Simulation summary

Task: estimate the r2SCAN+rVV10 result for orthorhombic Cu2SnTe3(010) on SiC(110) (F-43m).
Answer: minimum interfacial distance 1.93 Å and dipole-induced potential shift at the interface 0.10 eV

Task: estimate the r2SCAN+U shifted to the HSE06 gap result for KCo(SO4)2 (No. 2).
Answer: calculated offset of the absorption onset above the band gap 0.03 eV, threshold energy for direct absorption of 10 per micrometer 2.85 eV, direct optical absorption coefficient α at λ = 589 nm 0.00 per μm and η_max of an ideal 0.5 μm thick solar cell (direct transitions only) 8.1 %

Task: estimate the r2SCAN+rVV10 with HSE06 band edges result for Ir(111) on BeAl2O4(101) (olivine structure).
Answer: Schottky barrier height for electrons 5.03 eV

Q: What does r2SCAN give for CeCo4B4 (No. 137)?
A: The real part of the dielectric constant at a wavelength of 633 nm is 1.9 and the absorptive part ε2 of the complex permittivity for 633 nm light is 27.

Task: estimate the PBEsol result for Y3SbO6 (No. 148).
Answer: formation energy from the elements -2.99 eV per atom

Task: estimate the r2SCAN+rVV10 result for Rb4PtP2 (R-3m).
Answer: atomisation energy per atom including spin-orbit effects 2.75 eV per atom

Task: estimate the r2SCAN and r2SCAN+rVV10 result for Ag2Ga2Te3S (No. 5) (remark: signs depend on the cell's orientation).
Answer: Pockels coefficient r61 3.46 pm/V and Pockels coefficient r22 -0.35 pm/V

Q: What does mTASK give for a sheet of LaHCl2 (R3m) (1 layer)?
A: The conduction band minimum below the vacuum level is 2.34 eV.

Task: estimate the r2SCAN result for Sc3Ni4Ge2Si2 (No. 71).
Answer: nearest-neighbour Ni–Si distance 2.34 Å, nearest-neighbour Ni–Ge distance 2.42 Å, nearest-neighbour Sc–Si distance 2.74 Å and nearest-neighbour Sc–Ge distance 2.75 Å

Q: What does r2SCAN give for Mg3Ir2Si (No. 227)?
A: The imaginary part of the interband dielectric function at 0.5 eV is 36, the imaginary part of the interband dielectric function at 0.75 eV is 30, the imaginary part of the interband dielectric function at 1 eV is 24, the imaginary part of the interband dielectric function at 1.25 eV is 22, the imaginary part of the interband dielectric function at 1.5 eV is 20 and the imaginary part of the interband dielectric function at 2 eV is 21.

Task: estimate the r2SCAN+rVV10 with HSE06 band edges result for orthorhombic AlInN2(100) [wurtzite (11-20)] on a rhombohedral Ba3Nb2O8(0001) substrate.
Answer: VBO (AlInN2 − Ba3Nb2O8) 2.61 eV and CBO (AlInN2 − Ba3Nb2O8) -1.06 eV

Q: What does r2SCAN give for In6IrO12 (No. 148)?
A: The bulk modulus B is 170 GPa.

Task: estimate the r2SCAN+rVV10 result for K2Pu2ZrSe6 (No. 12).
Answer: magnetic moment on the plutonium atom 4.80 μ_B and magnetic moment on the zirconium atom 0.05 μ_B

Task: estimate the r2SCAN+DMFT at 600 K with a fixed double counting result for Co2Mo5N8 (No. 10) (double counting: fixed, bands: r2scan, kelvin: 600).
Answer: spectral weight on magnetic ions normalised to the total at the poorer edge of the DMFT energy gap, assigned 0 if there is no gap or a broad band sets it 0.00 %

Task: estimate the r2SCAN+D3(BJ) result for Nb2Ta2S5Se3 (No. 156) (at 3 GPa).
Answer: V/N 19.1 A^3/atom

Task: estimate the r2SCAN result for Sc6CuP2 (No. 189).
Answer: real part of the dielectric constant at a wavelength of 633 nm -0.87 and absorptive part ε2 of the complex permittivity for 633 nm light 13

Q: What does r2SCAN give for VCoAl5 (P4/mmm)?
A: The Co quadrupolar coupling magnitude is 27.5 MHz and the highest-frequency Co NQR line is 5.88 MHz.

Task: estimate the r2SCAN+rVV10 result for Pm-3m RuAl(100) on P63/mmc BN(0001) (remark: this method failed a lab check: work of separation).
Answer: separation work 1.23 J/m²

Task: estimate the r2SCAN with HSE06 band edges result for hydrogen in an interstitial position in CuAlCl4 (No. 112) (in the growth that favours it most).
Answer: defect formation energy ΔHD,q (q = +1, EF = EV) 0.87 eV, defect formation energy ΔHD,q (q = 0, EF = EV) 2.07 eV and defect formation energy ΔHD,q (q = -1, EF = EV) 4.28 eV

Q: What does r2SCAN give for Ba5Al6 (P-6m2)?
A: The bulk modulus B is 29 GPa.

Task: estimate the PBEsol+SOC result for Ba2IrPdO6 (Fm-3m) (on the lattice of Ba2IrNiO6).
Answer: D(E) averaged from about 0.2 eV below to about 0.2 eV above EF 0.758 states/eV per atom

Task: estimate the PBEsol result for the (001) surface of Ti5Ru6Sb (No. 71) (19.6 Å film).
Answer: calculated energy gap 0.00 eV

Q: What does r2SCAN give for In5S8 (No. 216)?
A: The spectral reflectance R(λ) at 450 nm is 21 %, the spectral reflectance R(λ) at 550 nm is 20 %, the spectral reflectance R(λ) at 633 nm is 18 % and the spectral reflectance R(λ) at 650 nm is 18 %.

Task: estimate the r2SCAN result for LaAc3Al4O12 (R-3m).
Answer: hull distance 4 meV/atom, cohesive energy 6.75 eV per atom, density 8.18 g/cc and formation enthalpy with spin-orbit coupling -3.595 eV per atom